DFT results

cubic CoAl3 in Pm-3m by PBEsol => unit cell volume (Z = 1) 53.07 Å³, volume per atom 13.27 Å³
triclinic InHgCuS3 in P1 by MACE-MPA-0 (machine-learned potential) => unit cell volume 141.5 Å³, number of atoms in the cell 6
tetragonal SnAg2MgS4 in I-4 by PET-OMAD-S (machine-learned potential) => unit cell volume 371.3 Å³, number of atoms in the cell 16, volume per atom 23.21 Å³
monoclinic BiAuKRb in P21/m by r2SCAN => unit cell volume 299.8 Å³, number of formula units Z 2
orthorhombic Al2AgKS4 in Pbca by r2SCAN+rVV10 => unit cell volume 1414 Å³, number of formula units Z 8
tetragonal AlNaTe2 in I4/mcm by PET-OMAD-S (machine-learned potential) => unit cell volume (16 atoms) 448.1 Å³
orthorhombic SO2Cl2 in Fdd2 by HSE06+D3 (remark: doubtful: it relaxed to a cell whose proportions differ from the given one's by over 8%) => unit cell volume 892.8 Å³, number of atoms in the cell 40
BeHfSi in P63/mmc by PBEsol => unit cell volume 82.92 Å³, number of formula units Z 2
D022 Ga3Hf by r2SCAN => unit cell volume 134.3 Å³, number of formula units Z 2, volume per atom 16.79 Å³
rhombohedral Co7K4O14 in R3 by r2SCAN+U+rVV10 => unit cell volume (hexagonal axes) 894.0 Å³, number of atoms in the cell 75
trigonal GeC in P3m1 by PET-OMat-S (machine-learned potential) => unit cell volume 122.0 Å³, number of atoms in the cell 10
cubic Y4PTe3 in Pm-3m by PBE => unit cell volume 221.8 Å³, number of formula units Z 1
hexagonal Cu2BaSi in P63/mmc by MACE-MPA-0 (machine-learned potential) => unit cell volume 177.3 Å³, number of formula units Z 2
IrWSe5 in P21/c by r2SCAN+rVV10 => unit cell volume (56 atoms) 1254 Å³, volume per atom 22.39 Å³
tetragonal AgMg2Sc in I4/mmm by r2SCAN => unit cell volume 330.4 Å³, number of atoms in the cell 16
trigonal Ti2VSi3C6 in P3m1 by PBEsol => unit cell volume (12 atoms) 135.8 Å³
tetragonal AlIr4Ti5 in P4/mmm by r2SCAN => unit cell volume 151.6 Å³, number of formula units Z 1
hexagonal V3ZrB8 in P6/mmm by r2SCAN => unit cell volume 100.3 Å³, number of formula units Z 1
tetragonal Pd2LaGe2 in I4/mmm by PBE => unit cell volume (10 atoms) 198.3 Å³
orthorhombic LaSeBr in Pca21 by r2SCAN+rVV10 => unit cell volume 378.6 Å³, number of atoms in the cell 12, volume per atom 31.55 Å³
tephroite (Mn2SiO4) by HSE06 => unit cell volume 325.1 Å³, number of atoms in the cell 28
tetragonal NiNb in P4/mmm by PBEsol => unit cell volume (Z = 1) 27.56 Å³, volume per atom 13.78 Å³
hexagonal MoIn2N2 in P63/mmc by r2SCAN => unit cell volume (Z = 2) 156.3 Å³
Y3Pt in Pnma by r2SCAN => unit cell volume (16 atoms) 449.3 Å³
cubic HgCsRbTe in F-43m by rMS-RPBEl => unit cell volume (16 atoms) 775.6 Å³
SrCaZrRuO6 in Pmmm by SevenNet-0 (machine-learned potential) => unit cell volume 135.1 Å³, number of formula units Z 1
tetragonal AlSb in P42/mnm by PBEsol => unit cell volume (Z = 4) 247.1 Å³
Si2CGe in P3m1 by PET-OMAD-S (machine-learned potential) => unit cell volume (Z = 2) 119.7 Å³
Ba2WS5 in Cmcm by r2SCAN => unit cell volume 879.7 Å³, number of formula units Z 4, volume per atom 27.49 Å³
triclinic Tl4Cs2SbF9 in P1 by r2SCAN+rVV10 => unit cell volume 333.3 Å³, number of formula units Z 1
monoclinic NbBi2KO6 in C2/m by PBEsol => unit cell volume (Z = 4) 613.4 Å³, volume per atom 15.34 Å³
orthorhombic GaBaK in Cmcm by r2SCAN => unit cell volume (Z = 4) 607.9 Å³